Simulation summary

With r2SCAN+rVV10 with HSE06 band edges, we obtain for K_i in antifluorite PtK2Cl6 in Fm-3m (remark: further charges may be stable) an ε(0/+) − Ev of 2.21 eV and an Ec − ε(0/+) of 0.86 eV.
Calculations on Sn2Ru in I4/mcm (ε_biax = -0.8% in the (100) plane) with PBEsol yield a density of states within about 0.2 eV of the Fermi energy of 0.665 states/eV per atom, a strain-induced change in total energy of 1.974 meV/atom and a half-trace of the in-plane stress tensor (compression negative) of -2.075 GPa.